Simulation summary

## amorphous Ge₁₉Si₄₄Te₃₇
r2SCAN with HSE06's shift results
remark: a learned potential made the glass; this method failed a lab check: Tauc gap, between like materials
calculated band gap energy by the Tauc method: 0.801 eV

## ordered Cs₀.₅K₀.₅AgO₂ (C2, No. 5), biaxially strained by -1% in the (001) plane
r2SCAN results
remark: without LO-TO splitting
highest-frequency Γ mode without LO–TO splitting: 595 cm^-1